Calculated properties

When Hg₂Mg₂S₃Se (Pmm2) is calculated with r²SCAN+SOC, the unit cell volume is 199.7 Å³, the number of formula units Z is 1 and the volume per atom is 24.96 Å³. When SnSSe (Pmn21) is calculated with r²SCAN+D3(BJ), the unit cell volume (12 atoms) is 296.5 Å³ and the volume per atom is 24.71 Å³. When In₂Ga₅Sb₇ (R3m) is calculated with DFT-PBEsol, the unit-cell volume (hexagonal axes) is 1272 Å³ and the number of formula units Z is 3. When lutetium oxide chloride (LuOCl) (P4/nmm) is calculated with optB86b-vdW, the volume of the unit cell (6 atoms) is 95.58 Å³. When Mo₅S₆Se₄ (Cm) is calculated with r²SCAN+D3(BJ), the conventional cell volume is 568.8 Å³ and the number of formula units Z is 2. We ran DFT-PBEsol on MoCo2Cu (I4/mmm) and found that its volume of the unit cell (Z = 2) is 91.97 Å³. We ran DFT (r2SCAN) on Sn₂Nb₃O₉ (I23) and found that its cell volume is 773.9 Å³ and its number of formula units Z is 4. When barium orthovanadate (Ba₃V₂O₈) (R3̄m) is calculated with LAK, the conventional cell volume (hexagonal axes, 39 atoms) is 637.2 Å³ and the volume per atom is 16.34 Å³.